Formula  Theory  Spin moment of Cr [μB]  Spin moment of Si [μB]
tetragonal Cr$_{5}$Si$_{3}$  BEEF-vdW  0.00  0.00